Simulation summary

## cubic indium phosphide [F4̄3m]
HSE06 results
cell volume V: 205.5 Å³
number of atoms in the cell: 8